| crystal | symmetry | system | functional | result |
|---|---|---|---|---|
| tetragonal TiTe4 | P4/mcc, #124 | - | DFT-PBEsol | lowest optical phonon at the zone centre (negative if imaginary) 66.40 cm⁻¹ |
| tetragonal TaFePtPd | I-4m2, #119 | under biaxial strain of -1% in the (001) plane | DFT-PBEsol | lowest optical phonon at the zone centre (negative if imaginary) 119.5 cm⁻¹ |
| GaAl3N3P | Cm | - | hybrid DFT (HSE06) | lowest optical phonon at the zone centre (negative if imaginary) 146.5 cm⁻¹ |
| rhombohedral Cd2Hg2ZnS5 | R3m, #160 | under biaxial strain of -0.75% in the (0001) plane | Stillinger-Weber (force field) | lowest optical phonon at the zone centre (negative if imaginary) 39.23 cm⁻¹ |
| cubic Na3TeF | Pm-3m, #221 | under biaxial strain of -2.4% in the (001) plane | HSE12+SOC | lowest optical phonon at the zone centre (negative if imaginary) 111.8 cm⁻¹ |
| MgCd4Se2Te3 | R3m | at 4 GPa | PET-OMat-S (machine-learned potential) | lowest optical phonon at the zone centre (negative if imaginary) 17.21 cm⁻¹ |
| orthorhombic WPt2 | Immm, #71 | uniaxial ε_[100] = -2.25%, ε⊥ = 0 | DFT (r2SCAN) | lowest optical phonon at the zone centre (negative if imaginary) 114.1 cm⁻¹ |
| tetragonal LaZnSn2 | P4/nmm, #129 | - | hybrid DFT (HSE06) | lowest optical phonon at the zone centre (negative if imaginary) 54.58 cm⁻¹ |
| tetragonal Pd4PtAg4 | I4/mmm, #139 | -2% strain applied along the [001] axis | EAM (force field) | lowest optical phonon at the zone centre (negative if imaginary) 86.37 cm⁻¹ |
| tetragonal LiCuSc2Se4 | I-42m, #121 | strained +5.4% in shear between [100] and [001] | DFT-PBEsol | lowest optical phonon at the zone centre (negative if imaginary) 49.37 cm⁻¹; mean electronic relative permittivity 7.101; long-wavelength refractive index (mean over directions) 2.665 |
| rhombohedral MoBr6 | R-3, #148 | - | r2SCAN+rVV10 | lowest optical phonon at the zone centre (negative if imaginary) 52.39 cm⁻¹ |
| trigonal NbTaSi2C4 | P3m1, #156 | -2.4% strain applied along the [11-20] axis | HSEsol | lowest optical phonon at the zone centre (negative if imaginary) 79.18 cm⁻¹ |
| tetragonal K2BaS2 | I4/mmm, #139 | - | DFT-PBEsol | lowest optical phonon at the zone centre (negative if imaginary) -41.80 cm⁻¹; mean electronic relative permittivity 4.634; long-wavelength refractive index (mean over directions) 2.153; birefringence (extraordinary less ordinary index) -0.001 |
| 3R-CuInO2 | - | - | DFT (LDA) | lowest optical phonon at the zone centre (negative if imaginary) 120.8 cm⁻¹ |
| alpha-ThSi2-type LaGe2 | - | - | DFT (LDA) | lowest optical phonon at the zone centre (negative if imaginary) 60.70 cm⁻¹ |
| tetragonal LuMo5 | P4/mmm, #123 | uniaxial ε_[100] = +1%, ε⊥ = 0 | hybrid DFT (HSE06) | lowest optical phonon at the zone centre (negative if imaginary) 55.24 cm⁻¹ |
| monoclinic VBiO5 | C2/c, #15 | +1.5% (001) biaxial strain, out-of-plane dimension fixed | DFT (r2SCAN) | lowest optical phonon at the zone centre (negative if imaginary) 41.25 cm⁻¹ |
| tetragonal Ti4PdHg | P4/mmm, #123 | in the unit cell of Zr4PdHg | hybrid DFT (HSE06) | lowest optical phonon at the zone centre (negative if imaginary) 35.36 cm⁻¹ |
| monoclinic Mg5CdS6 | C2/m, #12 | - | DFT (r2SCAN) | lowest optical phonon at the zone centre (negative if imaginary) 102.8 cm⁻¹; mean lattice thermal conductivity at 300 K 4.600 W/(m K); mean lattice thermal conductivity at 300 K with a single isotope of each element 4.660 W/(m K) |
| TaMo6 | R-3m | - | DFT-PBEsol | lowest optical phonon at the zone centre (negative if imaginary) 156.5 cm⁻¹; resistivity from phonons at 300 K (in the basal plane) 6.235 μΩ cm; resistivity from phonons at 300 K (along c) 5.615 μΩ cm; electron-phonon coupling constant λ 0.308; electrons' mean free path at 300 K 14.71 nm |
| trigonal BaMg5P4 | P-3m1, #164 | +1.5% strain applied along the [1-100] axis | DFT-PBEsol | lowest optical phonon at the zone centre (negative if imaginary) 73.32 cm⁻¹; mean electronic relative permittivity 9.193; long-wavelength refractive index (mean over directions) 3.032 |
| tetragonal IrNiP | P4/nmm, #129 | - | MACE-MPA-0 (machine-learned potential) | lowest optical phonon at the zone centre (negative if imaginary) 41.29 cm⁻¹ |
| tetragonal CoRh2Au | I-4m2, #119 | - | SevenNet-l3i5 (machine-learned potential) | lowest optical phonon at the zone centre (negative if imaginary) 68.58 cm⁻¹ |
| hexagonal BaPdSn | P63/mmc, #194 | - | DFT (r2SCAN) | lowest optical phonon at the zone centre (negative if imaginary) 45.98 cm⁻¹ |
| tetragonal RhPb2 | I4/mcm, #140 | in the unit cell of RhSn2 | HISS | lowest optical phonon at the zone centre (negative if imaginary) 87.90 cm⁻¹ |
| ZrPdIn | P63/mmc | - | hybrid DFT (HSE06) | lowest optical phonon at the zone centre (negative if imaginary) 58.29 cm⁻¹ |
| tetragonal Ir2InGe | P4/mmm, #123 | - | DFT (r2SCAN) | lowest optical phonon at the zone centre (negative if imaginary) 39.97 cm⁻¹ |
| tetragonal BaSr2Zr3O9 | P4/mmm, #123 | - | MACE-MPA-0+D3(BJ) (machine-learned potential) | lowest optical phonon at the zone centre (negative if imaginary) -66.39 cm⁻¹ |
| tetragonal Fe5SiAs | P4/mmm, #123 | - | DFT-PBEsol | lowest optical phonon at the zone centre (negative if imaginary) 103.5 cm⁻¹ |
| trigonal Pt3Se4Te2 | P3m1, #156 | under 2 GPa | rVV10 | lowest optical phonon at the zone centre (negative if imaginary) 34.47 cm⁻¹ |
| hexagonal Na3Sr3AsSb2 | P-62m, #189 | under 3 GPa | PET-OMat-S (machine-learned potential) | lowest optical phonon at the zone centre (negative if imaginary) 88.43 cm⁻¹ |
| orthorhombic Hf2TiCoV4Ge4 | Amm2, #38 | under 10 GPa | DFT (r2SCAN) | lowest optical phonon at the zone centre (negative if imaginary) -38.78 cm⁻¹ |